Within PET-OMAD-S (machine-learned potential), HgMg₃S₃Se [P3m1, no. 156] is found to have a volume of the unit cell of 192.6 Å³ and a number of formula units Z of 1.
Within PBE, alpha-Co [P6₃/mmc, no. 194] is found to have a unit cell volume (2 atoms) of 21.70 Å³.
Within r²SCAN, LaNpN₂Te [Cmcm, no. 63] is found to have a volume of the unit cell (Z = 4) of 426.2 Å³.
La2OS2 [Pnma] was studied in SevenNet-l3i5 (machine-learned potential), where its unit cell volume (20 atoms) equals 466.9 Å³.
Gd2MnCo2 [Immm] was studied in HSE06 (remark: doubtful: it relaxed to a cell whose proportions differ from the given one's by over 8%), where its unit cell volume (Z = 2) equals 212.1 Å³.
perovskite KMgH₃ was studied in r²SCAN, where its unit cell volume (Z = 1) equals 63.35 Å³.
Within PBEsol, In₃GaP₄ [I4̄2m, no. 121] is found to have a conventional cell volume (16 atoms) of 383.2 Å³.
BiGa₂AlN₄ [I4̄, no. 82] was studied in SevenNet-l3i5 (machine-learned potential), where its unit cell volume (Z = 2) equals 213.0 Å³.
BaSrF₂ [R3̄m, no. 166] was studied in BLYP, where its unit cell volume (hexagonal axes) equals 354.0 Å³, its number of formula units Z equals 3 and its volume per atom equals 29.50 Å³.
In₂Bi [Fm3̄m, no. 225] was studied in r²SCAN, where its cell volume V equals 415.1 Å³, its number of atoms in the cell equals 12 and its volume per atom equals 34.59 Å³.
Ti₅TaSb₂ [P4̄m2, no. 115] was studied in PBEsol, where its cell volume equals 137.9 Å³, its number of atoms in the cell equals 8 and its volume per atom equals 17.24 Å³.
Within PBEsol, BaCa₂LaAu [P4/mmm, no. 123] is found to have a cell volume (Z = 1) of 198.3 Å³.
Hf4CuZn [P4/mmm] was studied in HSE06, where its cell volume V equals 116.9 Å³, its number of atoms in the cell equals 6 and its volume per atom equals 19.48 Å³.
Hf3Mo3C2N4 [P3m1] was studied in LDA, where its unit cell volume equals 129.4 Å³, its number of atoms in the cell equals 12 and its volume per atom equals 10.78 Å³.
Within PBEsol, CsGeSbI6 [P312] is found to have a unit cell volume of 435.6 Å³ and a number of formula units Z of 1.
Rb2Mg2SeS2 [C2/m] was studied in r2SCAN+rVV10, where its conventional cell volume (14 atoms) equals 398.7 Å³ and its volume per atom equals 28.48 Å³.